First-principles data

TiV$_{2}$C$_{2}$ in C2/m, no. 12 was studied in r²SCAN+SOC, where its unit cell volume (10 atoms) equals 110.5 Å³. VSnS$_{3}$Se in P3m1, no. 156 was studied in DFT (LDA), where its unit cell volume (Z = 1) equals 117.7 Å³. Within DFT-r2SCAN, Zn3CdTeSe3 in R3m is found to have a unit cell volume (hexagonal axes) of 614.8 Å³ and a number of formula units Z of 3. Y$_{2}$ScGaN$_{4}$ in Cmmm, no. 65 was studied in DFT-r2SCAN, where its unit cell volume (16 atoms) equals 206.8 Å³. GdPd$_{2}$C$_{2}$ in Fddd, no. 70 was studied in PBE+U, where its unit cell volume equals 583.2 Å³, its number of atoms in the cell equals 40 and its volume per atom equals 14.58 Å³. Within MACE-MPA-0 (machine-learned potential), ZnAlNSe in R3m, no. 160 is found to have a unit cell volume (hexagonal axes, Z = 3) of 188.5 Å³. Within DFT-r2SCAN, Ba4Hf3O10 in I4/mmm is found to have a unit cell volume of 526.0 Å³ and a number of atoms in the cell of 34. NaCuCdS$_{2}$ in P3m1, no. 156 was studied in AM05, where its unit cell volume equals 98.96 Å³ and its number of formula units Z equals 1. Within DFT-r2SCAN, MnAl$_{2}$Te$_{4}$ in I$\bar{4}$2m, no. 121 is found to have a unit cell volume (Z = 2) of 446.8 Å³. CdZn$_{3}$Se$_{4}$ in P$\bar{4}$3m, no. 215 was studied in DFT-HSE06, where its unit cell volume equals 196.1 Å³ and its number of formula units Z equals 1. Within DFT-PBEsol, ScSi$_{2}$ in C2/m, no. 12 is found to have a unit cell volume (Z = 4) of 207.2 Å³. Within DFT-PBEsol, Be3HgSe4 in P-43m is found to have a unit cell volume (8 atoms) of 156.5 Å³. CuMnF$_{4}$ in P2/c, no. 13 was studied in r²SCAN+U, where its unit cell volume equals 145.6 Å³ and its number of atoms in the cell equals 12. Within DFT-r2SCAN, In$_{5}$AlP$_{4}$Sb$_{2}$ in Pm, no. 6 is found to have a unit cell volume (12 atoms) of 333.2 Å³. Zn$_{3}$Hg$_{3}$S$_{3}$TeSe$_{2}$ in P31m, no. 157 was studied in AM05, where its unit cell volume (12 atoms) equals 296.9 Å³. Y$_{3}$Ag$_{3}$PbSi$_{2}$ in P$\bar{6}$, no. 174 was studied in DFT-PBE, where its unit cell volume equals 195.3 Å³ and its number of formula units Z equals 1. UCuC$_{2}$ in P4/nmm, no. 129 was studied in DFT-PBEsol, where its unit cell volume equals 89.02 Å³, its number of formula units Z equals 2 and its volume per atom equals 11.13 Å³. HfSb in Cmcm was studied in vdW-DF-cx, where its unit cell volume (24 atoms) equals 536.4 Å³. Within MS-B86bl, CdSb2 in I4122 is found to have a unit cell volume of 380.6 Å³ and a number of atoms in the cell of 12. Eu$_{2}$STe in R$\bar{3}$m, no. 166 was studied in DFT-PBEsol, where its unit cell volume (hexagonal axes) equals 331.0 Å³ and its number of formula units Z equals 3. Within SCAN+rVV10, Nb$_{4}$Mo$_{3}$Pt in Pmmm, no. 47 is found to have a unit cell volume of 131.4 Å³ and a number of formula units Z of 1. PtIr$_{3}$Al$_{4}$ in Im$\bar{3}$m, no. 229 was studied in DFT-HSE06, where its unit cell volume (Z = 2) equals 217.1 Å³ and its volume per atom equals 13.57 Å³. CrVO$_{4}$ in Cmm2, no. 35 was studied in r²SCAN+U, where its unit cell volume equals 119.0 Å³, its number of atoms in the cell equals 12 and its volume per atom equals 9.920 Å³. Within DFT-r2SCAN, SrCuIn5 in Cmcm is found to have a unit cell volume of 721.3 Å³ and a number of formula units Z of 4.